Calculated properties

Si:P (55 nm, 3×10²⁰ cm⁻³) on Si:B (5×10¹⁸ cm⁻³) annealed for 10 s at 1080 °C with 5× interstitials was studied in PBEsol, where its sheet resistance R_sq equals 71.8 Ω/sq and its active dopant concentration at zero depth equals 18.7 10¹⁹ cm⁻³.